r²SCAN gives Nb3Sc2Ge3 (Amm2) an Im ε_inter at ħω = 3 eV of 13 and an Im ε_inter at ħω = 5 eV of 11.
r²SCAN gives Cu3Ca2Ge5 (Ibam) an Im ε_inter at ħω = 3 eV of 17 and an Im ε_inter at ħω = 5 eV of 8.0.
r²SCAN gives Ru3Ir (Pmm2) an Im ε_inter at ħω = 3 eV of 33 and an Im ε_inter at ħω = 5 eV of 8.9.
r²SCAN predicts that AuTaTiC (R3m) has an Im ε_inter at ħω = 0.5 eV of 77, an Im ε_inter at ħω = 0.75 eV of 81, an Im ε_inter at ħω = 1 eV of 50, an Im ε_inter at ħω = 1.25 eV of 40, an Im ε_inter at ħω = 1.5 eV of 29 and an Im ε_inter at ħω = 2 eV of 20.